Calculated properties

monoclinic Li$_{4}$CoSn$_{2}$S$_{7}$ (C2) / WC (remark: another spin order may be lower) / net magnetic moment: 3.00 μB/formula unit
NaFeS2 (I-42d) / HSE06 hybrid DFT / net magnetic moment: 0.00 μB/formula unit
orthorhombic Cr$_{2}$SiO$_{4}$ (Fddd) / rev-vdW-DF2 (remark: in its own antiferromagnetic order) / net magnetic moment: 0.00 μB/formula unit
monoclinic Ag$_{2}$ZnCl$_{6}$ (C2) / r2SCAN+rVV10 / net magnetic moment: 0.00 μB/formula unit
monoclinic Ti$_{2}$Cl$_{3}$I$_{2}$Br (Pm) / PBE+D2 / net magnetic moment: 0.02 μB/formula unit
orthorhombic Mg$_{3}$Zr$_{5}$ (Pmm2) / r2SCAN meta-GGA / net magnetic moment: 0.00 μB/formula unit
LiNiO2 (P21/c) / LDA+U+SOC (remark: other calculations of this phase find no net moment) / net magnetic moment: 1.00 μB/formula unit
tetragonal Sr$_{2}$MnCoO$_{6}$ (P4/mmm) / DFT-LDA (remark: other calculations of this phase find no net moment) / net magnetic moment: 4.93 μB/formula unit
orthorhombic Lu$_{4}$HfO$_{8}$ (Cmcm) / r2SCAN meta-GGA / net magnetic moment: 0.00 μB/formula unit
Li4TaRh3O8 (R-3m) / vdW-DF2 (remark: another spin order may be lower) / net magnetic moment: 2.00 μB/formula unit
hexagonal LiCr$_{3}$N$_{4}$ (P6$_{3}$/mmc) / r2SCAN meta-GGA / net magnetic moment: 0.00 μB/formula unit
CoRh4Cd2SiB2 (P4/mbm) / r2SCAN meta-GGA / net magnetic moment: 0.44 μB/formula unit